Calculated properties

## orthorhombic BaCuO₂Cl [Cmcm]
r²SCAN results
conventional cell volume: 411.2 Å³
number of atoms in the cell: 20